DFT results

According to r2SCAN meta-GGA, Sc3Pt2CuIn3 (space group P-62m, hexagonal) has an unscreened Drude plasma frequency ħω_p of 3.87 eV, a lowest principal unscreened plasma frequency of 2.53 eV, a position of the lowest plasmon resonance of 12.32 eV, a plasmonic quality factor −ε_1/ε_2 at 633 nm of 0.00, a solar absorptance α_s (opaque) of 42 % and a visible light transmission (VLT) through a 10 nm film of 22 %.